Simulation summary

Compound & Space group & System & Theory & Remark & Result \\
\hline
barium scandium aluminum oxide Ba$_2$ScAlO$_5$ & Cm, no. 8 & - & r2SCAN & - & refractive indices for light polarised (at θ = 67° from z and φ = 180° from x) 1.922; refractive indices for light polarised (at θ = 23° from z and φ = 0° from x) 1.926; refractive indices for light polarised (along b) 1.939 \\
rhodium fluoride RhF$_4$ & Fdd2, no. 43 & - & HSE06 & - & calculated band gap 1.88 eV \\
Br6 Mg1 Sb1 Tl1 & P-31c, no. 163 & - & HSE06 & - & volume 36.1 Å³ per atom \\
Sr2IrCu3Ge4 & P-4m2 & - & r2SCAN & - & states at the Fermi level 0.42 per eV per atom \\
intermetallic Ti$_3$Ru$_4$Ni$_2$Al$_3$ & P3m1, no. 156 & - & LDA & - & calculated band gap 0.00 eV \\
ordered In$_2$Se$_{0.75}$S$_{0.25}$ & Cm, no. 8 & - & PBEsol & - & longitudinal speed of sound in a polycrystal 3.166 km/s; transverse speed of sound in a polycrystal 1.713 km/s; elastic Debye temperature 193.6 K \\
Mg3Au12Ga & P4/mmm & - & r2SCAN & - & calculated band gap with spin-orbit coupling 0.00 eV \\
magnesium hafnium tin carbide MgHf$_4$SnC$_2$ & P-6m2, no. 187 & - & r2SCAN & - & states at Fermi level with spin-orbit coupling 0.31 per eV per atom \\
MnSn3S6 & P21/m & - & r2SCAN & - & elastic constant (C11) 85.8 GPa; elastic constant (C12) 36.3 GPa; elastic constant (C13) 29.9 GPa; elastic constant (C22) 114 GPa; elastic constant (C23) 22.0 GPa; elastic constant (C33) 55.2 GPa \\
Al1 Mg1 O5 P1 & P2$_1$/c, no. 14 & - & r2SCAN & - & mean Bader charge (Mg) 1.78 e; mean Bader charge (Al) 2.58 e; mean Bader charge (P) 3.91 e; mean Bader charge (O) -1.65 e \\
Pt2Ga3 & P-3m1 & - & r2SCAN & - & mean on site force constant (Pt) 125 N/m; mean on site force constant (Ga) 112 N/m \\
O6 Se1 Sn1 Sr1 & P312, no. 149 & - & HSE06 & - & lowest optical phonon at the zone centre (negative if imaginary) 125.2 cm⁻¹ \\
Ge2 In6 O9 Pt1 & Fm-3m, no. 225 & - & HSE06 & - & calculated least direct gap 2.64 eV \\
Be7 S4 Se10 Zn7 & P3, no. 143 & - & r2SCAN & - & bulk modulus 75 GPa \\
In1 La1 O6 Te1 & P312, no. 149 & - & r2SCAN & without LO-TO splitting & top optical phonon 699 cm⁻¹ \\
B1 Br1 O3 Pb2 & P321, no. 150 & Pm atom occupying a Pb lattice site, in the growth that favours it most & r²SCAN with HSE06 band edges & - & formation energy with Fermi level in mid gap 0.73 eV \\
yttrium scandium oxide Y$_2$Sc$_2$O & P4/mmm, no. 123 & - & r2SCAN & - & superconducting gap 0.24 meV; gap spread 73 %; London penetration depth 73 nm; coherence length 170 nm; Sommerfeld coefficient with phonon enhancement 19 mJ/(K² mol of formula units); states of both spins at Fermi level 1.03 per eV per atom \\
intermetallic Mn$_2$Rh$_9$Pd & P4/mmm, no. 123 & - & r2SCAN & - & largest spin moment within a sphere 3.68 μB \\
ordered GaSb$_{0.5}$P$_{0.5}$ & I-42d, no. 122 & - & r2SCAN & - & band centre from the valence band top (filled shells, Sb 5p) -2.68 eV; electrons per atom (filled shells, P 3p) 3.7; band centre from the valence band top (filled shells, P 3p) -3.57 eV \\
Hg3ZnSeTe3 & Pmm2 & +2.4% biaxial strain in the (001) plane, other dimensions held & PET-OMAD-S (machine-learned potential) & - & lowest optical phonon at the zone centre (negative if imaginary) 21.54 cm⁻¹ \\
lanthanum indium oxide La$_3$InO$_6$ & Cmc2$_1$, no. 36 & - & r2SCAN & - & lattice thermal conductivity in its best direction at 300 K by the Boltzmann equation in r2SCAN 3.87 W/(m K) \\
(101) intermetallic DyZn$_2$ surface & Imma, no. 74 & terminated by 2 Zn, with 2 Zn beneath & r2SCAN & - & work function 3.75 eV \\
orthorhombic Zr$_3$AlN(010) on top of body-centered cubic tungsten(100), lattice match 4 & - & - & r²SCAN+rVV10 & - & work of separation 4.37 J/m²; shortest distance across 2.72 Å; contact potential -0.452 eV \\
Cd2 Se1 Te3 Zn2 & P3m1, no. 156 & - & Stillinger-Weber (force field) & without LO-TO splitting & top optical phonon 290 cm⁻¹ \\
V2Pt3Zn & P4/mmm & +0.75% uniaxial strain along [001] & r2SCAN & - & lowest optical phonon at the zone centre (negative if imaginary) 63.94 cm⁻¹ \\
In3Al4As5Sb2 & Cm & Cd substituting for In (site 2 of 3), 1 in 9 & HSE06 & doubtful: it includes the strain energy of another functional's geometry & substitution energy 1.07 eV \\
HfTeS4 & P2/m & - & r²SCAN+rVV10 & - & volume 23.7 Å³ per atom \\
Ba3LaO4 & C2/m & - & r2SCAN & - & volume 19.9 Å³ per atom \\
intermetallic Zr$_2$Co & I4/mmm, no. 139 & - & r2SCAN & - & net moment 0.49 μB per atom \\
intermetallic MgZrCoIr & F-43m, no. 216 & - & r2SCAN & - & shear modulus 65.8 GPa; Young's modulus 172 GPa; Poisson ratio 0.30; density 9.65 g/cm³; hydrostatic bulk modulus 146 GPa; universal anisotropy index 0.31 \\
Na2 O3 Si1 & Cmc2$_1$, no. 36 & - & r2SCAN & - & lattice thermal conductivity along a at 300 K by the Boltzmann equation in r2SCAN 4.62 W/(m K); lattice thermal conductivity along b at 300 K by the Boltzmann equation in r2SCAN 4.91 W/(m K); lattice thermal conductivity along c at 300 K by the Boltzmann equation in r2SCAN 7.49 W/(m K); free path beyond which half of the heat is carried at 300 K by the Boltzmann equation in r2SCAN 22.8 nm; mean lattice thermal conductivity with one isotope of each element at 300 K by the Boltzmann equation in r2SCAN 5.69 W/(m K); share of the heat-carrying phonons' scattering that is by four-phonon collisions at 300 K by the Boltzmann equation in r2SCAN 10.4 % \\
lanthanum copper oxide La$_4$CuO$_7$ & C2/m, no. 12 & - & r2SCAN & - & rms displacement along one axis at 0 K (La) 0.033 Å; rms displacement along one axis at 0 K (Cu) 0.040 Å; rms displacement along one axis at 0 K (O) 0.060 Å \\